We ran DFT (r2SCAN) on As and Ir on each other's sites in iridarsenite (IrAs2) in P21/c (charge: 0) and found that its close anti-site pair energy is 5.14 eV.
When Fr1 H1 Po1 in Amm2 is calculated with r2SCAN+rVV10, the reflectivity at 450 nm is 34 %, the reflectivity at 550 nm is 39 %, the reflectivity at 633 nm is 41 % and the reflectivity at 650 nm is 41 %.